DFT results

rock-salt ZnO [Fm-3m]; PBE+D3(BJ); unit cell volume: 79.18 Å³; number of formula units Z: 4; volume per atom: 9.897 Å³
Al₅In₂GaSb₄As₄ [P1]; SevenNet-l3i5+D3(BJ) (machine-learned potential); unit cell volume: 439.8 Å³; number of formula units Z: 1
Ag₂GeS₃ [Cmc2₁]; revPBE+D3; unit cell volume: 514.8 Å³; number of atoms in the cell: 24
Co2Zn2Ge [P-3m1]; SevenNet-0 (machine-learned potential); unit cell volume: 68.84 Å³; number of atoms in the cell: 5
Na₆MgSe₄ [P6₃mc]; r2SCAN; unit cell volume (22 atoms): 551.8 Å³; volume per atom: 25.08 Å³
Cu₃BiSe₄ [C2/m]; PBEsol; unit cell volume: 316.0 Å³; number of formula units Z: 2
Nb₅In₂Si [I4/mcm]; r2SCAN; unit cell volume (32 atoms): 580.8 Å³
cubic Cu₂Te; PBE; unit cell volume: 235.5 Å³; number of formula units Z: 4; volume per atom: 19.63 Å³
La4S2TeSeH4 [C2/m]; PET-OMAD-S (machine-learned potential); unit cell volume (24 atoms): 455.1 Å³
CAl₄Cl₆O [R3m]; LDA; unit cell volume (hexagonal axes, Z = 3): 845.8 Å³
HfTiN2 [P4/mmm]; LDA; unit cell volume: 122.9 Å³; number of formula units Z: 3; volume per atom: 10.24 Å³
AgS [R3m]; r2SCAN; unit cell volume (hexagonal axes): 888.1 Å³; number of atoms in the cell: 36
Cs₂MnCl₆ [Fm3̄m]; PBE; unit cell volume: 1164 Å³; number of formula units Z: 4
WSSe [R3m]; rev-vdW-DF2; unit cell volume (hexagonal axes): 173.2 Å³; number of atoms in the cell: 9
MoRh [Cmmm]; r2SCAN; unit cell volume (8 atoms): 117.4 Å³
NpAlGa [P6₃/mmc]; LDA; unit cell volume: 103.0 Å³; number of formula units Z: 2